DFT results

CdGeO3 ilmenite (R-3); r²SCAN; nearest neighbours (Ge–O) 1.89 Å; nearest neighbours (Cd–O) 2.20 Å
cubic RhAsSe (P213); r²SCAN; nearest neighbours (As–Se) 2.43 Å; nearest neighbours (Rh–As) 2.46 Å
Ca4Al6O13 (I-43m); r²SCAN; nearest neighbours (Al–O) 1.75 Å; nearest neighbours (Ca–O) 2.26 Å
Ba6SbP2Cl3 (C2/m); r2SCAN+rVV10; nearest neighbours (Ba–P) 3.18 Å; nearest neighbours (Ba–Cl) 3.27 Å; nearest neighbours (Ba–Sb) 3.34 Å
monoclinic Tl3HoEr2Te6 (C2/m); r2SCAN+rVV10; nearest neighbours (Er–Te) 3.06 Å; nearest neighbours (Ho–Te) 3.06 Å; nearest neighbours (Tl–Te) 3.42 Å
trigonal TlMgAlCl6 (P312); r2SCAN+rVV10; nearest neighbours (Al–Cl) 2.33 Å; nearest neighbours (Mg–Cl) 2.49 Å; nearest neighbours (Tl–Cl) 3.16 Å
trigonal TlHgUBr6 (P-31c); r2SCAN+U; nearest neighbours (U–Br) 2.71 Å; nearest neighbours (Tl–Br) 3.34 Å; nearest neighbours (Hg–Br) 3.52 Å
tetragonal Y2AuGe2 (P4/mbm); r²SCAN; nearest neighbours (Ge–Ge) 2.54 Å; nearest neighbours (Au–Ge) 2.78 Å; nearest neighbours (Y–Ge) 2.91 Å